Simulation summary

RbSbCl2F2 (space group P2/c) by r2SCAN+rVV10 shifted to the HSE06 gap -> energy at which direct absorption first reaches 1 per micrometre 4.84 eV, computed E_onset − Eg 0.28 eV, energy at which direct absorption first reaches 10 per micrometre 5.07 eV, direct absorption coefficient at 589 nm 0.00 per μm, theoretical maximum power conversion efficiency of a 0.5 μm thick solar cell from direct absorption 0.0 %
orthorhombic Ga₂Au₉Ca₃ (space group Pnnm) by r²SCAN -> ħω_p 4.13 eV, rms band velocity at the Fermi level 6.47 ×10⁵ m/s, product of resistivity and mean free path 19.8 ×10⁻¹⁶ Ω m², smallest intraband plasma frequency 3.56 eV, maximum plasma frequency 4.69 eV, ρ × λ (best axis) 15.6 ×10⁻¹⁶ Ω m²
Pb2CoNpO8 (space group Cmmm) by r2SCAN+U -> computed minimum direct energy gap 1.43 eV, computed fundamental gap including spin–orbit effects 1.35 eV
monoclinic Hg₃O₂Cl₂ (space group P2₁/c) by r²SCAN -> elastic constant C44 9.4 GPa, elastic constant C55 12.5 GPa, elastic constant C66 17.7 GPa, elastic constant C15 -0.1 GPa, elastic constant C25 -4.7 GPa, elastic constant C35 -1.7 GPa
orthorhombic AgTi₂ (space group Cmcm) by HISS -> computed band gap 0.0 eV
hexagonal AlGaCr₄C₂ (space group P6̄m2) by r²SCAN -> 3p orbital population per Al atom (occupied states) 2.2, mean energy of the filled aluminum 3p states measured from the Fermi level -3.72 eV, 2p orbital population per C atom (occupied states) 3.2, mean energy of the filled carbon 2p states measured from the Fermi level -4.92 eV
tetragonal ZrBa₂Se₄ (space group I4/mmm) by r2SCAN+rVV10 shifted to the HSE06 gap -> computed E_onset − Eg 0.32 eV, energy at which direct absorption first reaches 10 per micrometre 2.24 eV, direct absorption coefficient at 589 nm 7.4 per μm, theoretical maximum power conversion efficiency of a 0.5 μm thick solar cell from direct absorption 19.7 %
tetragonal Ag₂Mg₃P₂Te (space group P4/mmm) by SevenNet-l3i5 (machine-learned potential) -> second-order elastic constant C11 111.0 GPa, second-order elastic constant C12 47.19 GPa, second-order elastic constant C13 44.32 GPa, second-order elastic constant C33 86.77 GPa, second-order elastic constant C44 -37.95 GPa
SiCP2 (space group Pmn21) by DFT-LDA -> DOS near EF (about ±0.4 eV) 0.097 states/eV per atom
triclinic C₅H₈LiNO₄ (space group P1), n-type conduction by r2SCAN with spin–orbit coupling (remark: The electrons are so heavy that they may hop rather than move in bands, which the calculation assumes) -> Seebeck coefficient S at T = 600 K and doping concentration 1e+18 cm⁻³ -755 μV K⁻¹, Seebeck coefficient S at T = 600 K and doping concentration 1e+19 cm⁻³ -556 μV K⁻¹, Seebeck coefficient S at T = 600 K and doping concentration 1e+20 cm⁻³ -358 μV K⁻¹, Seebeck coefficient S at T = 600 K and doping concentration 1e+21 cm⁻³ -160 μV K⁻¹
monoclinic MoAlCa₂O₆ (space group P2₁/c) by r2SCAN+U and HSE06 -> highest polar LO phonon frequency 809 cm-1
HfZr2Se3Te3 (space group P31m) by r²SCAN (remark: doubtful: it includes the strain energy of another functional's geometry) -> ΔE_mix vs. P3m1 ZrSeTe and P3m1 HfSeTe -0.054 meV per atom
SiS (space group Cmc21), +2.25% uniaxial strain along [100], other dimensions held by TM (remark: doubtful: the gap is so narrow that the bands may be crossed or inverted) -> computed band gap 0.1 eV
AgBi2O3F (space group P21/m) by r2SCAN+rVV10 -> 2p orbital population per O atom (occupied states) 5.0, occupied O 2p band center relative to the valence band maximum -3.16 eV, 2p orbital population per F atom (occupied states) 5.7, occupied F 2p band center relative to the valence band maximum -4.36 eV
cubic antiperovskite SnSr₃O by revPBE0 -> computed band gap 0.9 eV
rhombohedral Ge₅Si₄C (space group R3m) by PET-OMat-S (machine-learned potential) (remark: without LO-TO splitting) -> maximum zone-center phonon frequency (no LO-TO splitting) 607 cm-1
trigonal NbSn₂TiSe₈ (space group P3m1), biaxial ε∥ = -2%, (0001) plane by HSE06+D3(BJ) -> volume per atom 22 A^3/atom
tetragonal Zn₂AgV (space group P4/mmm), in the unit cell of VAgAl₂ by r²SCAN -> mean nearest-neighbour (NN) spacing 2.727 Å, Zn-site bond length averaged over the 12 nearest neighbours 2.778 Å
LiCeBiS4 (space group Imma) by r2SCAN+rVV10 shifted to the HSE06 gap -> refractive index n (λ → ∞) 2.65, high-frequency relative permittivity 7.01, refractive index at 589 nm 3.07, Δn (long-wavelength limit) 0.072, birefringence at 589 nm 0.216, energy at which direct absorption first reaches 1 per micrometre 1.86 eV
Li4YNp3Se8 (space group R-3m) by r²SCAN -> electron effective mass 0.47 mₑ
orthorhombic Co₁₃Rh₃ (space group Cmm2) by r²SCAN -> computed band gap 0.0 eV
orthorhombic Ba₂KP₅ (space group Cmc2₁) by r2SCAN+rVV10 -> energy above hull (E_hull) 7 meV per atom, E_coh 3.79 eV/atom, density 3.61 g/cc
orthorhombic Pt₃Ru₃Ta₂ (space group Pmmm) by r²SCAN -> interband contribution to ε2 at 0.5 eV 39, interband contribution to ε2 at 0.75 eV 32, interband contribution to ε2 at 1 eV 32, interband contribution to ε2 at 1.25 eV 28, interband contribution to ε2 at 1.5 eV 27, interband contribution to ε2 at 2 eV 39
monoclinic AgGeSiP₃(100) slab (space group Cm), top layer P, then Ge and, on the other side, top layer P, then Si by r²SCAN -> surface energy γ̄ (mean of top and bottom surfaces) 0.83 J m⁻², mean surface stress (fxx + fyy)/2 (tension positive) 2.3 N/m
rhombohedral Ga₂SrAs₂O₇ (space group R32), vacancy on the O sublattice (V(O)), 3b site (0, 0, 0.5), under growth conditions most favorable to the defect by r2SCAN with HSE06 band edges (remark: further charges may be stable; The perfect crystal gains by a distortion that a defect or a carrier set off in another calculation, so it is probably unstable at 0 K, and these numbers are for the undistorted form) -> charge-state +1 formation energy (EF at the VB maximum) 0.36 eV, charge-state 0 formation energy (EF at the VB maximum) 1.11 eV
orthorhombic YSi₃N₅ (space group P2₁2₁2₁), O-on-N substitution (O(N)), 4a site, fractional coordinates 0.18, 0.7, 0.7, growth limit where the defect forms most readily by r2SCAN with HSE06 band edges -> charge-state +1 formation energy (EF at the VB maximum) -1.96 eV, charge-state -1 formation energy (EF at the VB maximum) 6.17 eV
orthorhombic CrAlZnO₄ (space group Imma), T = 600 K by r2SCAN+U -> third-order force as a percentage of the second-order force for classical thermal displacements 20, percentage share of four-phonon interactions in the scattering of heat-conducting phonons 6, percentage contribution of tunneling to thermal conductivity 5
zinc-blende gallium monoarsenide by r²SCAN -> formation energy -0.5 eV/atom [measured: formation enthalpy = -74.1 kJ/mol (zincblende, 298.15 K)]
monoclinic Cs₂SeS₄ (space group C2/m) by r2SCAN+rVV10 -> Vzz at the S nucleus 22.0 ×10²¹ V/m², ηQ(S) 0.81, size of the S NMR quadrupolar coupling CQ 36.8 MHz, S NQR frequency ν_NQR (highest line) 20.3 MHz
RhPd8Ag2 (space group C2/m) by r²SCAN -> magnetization M 0.4 Bohr magnetons per atom
Cs2PuBr6 (space group P-3m1) by GGA-PBEsol -> second-order elastic constant C44 2.80 GPa, highest Gamma-point phonon wavenumber of the calculated cell 186.4 cm-1, maximum local spin moment 4.145 μ_B, Voigt-Reuss-Hill Poisson ratio ν_VRH 0.308, vL (polycrystal) 1.915 km s⁻¹, transverse acoustic velocity vT in polycrystalline form 1.009 km s⁻¹
tetragonal Al₈Cr₄Tb (space group I4/mmm) by r²SCAN -> net moment of the non-4f electrons 0.00 μB per formula unit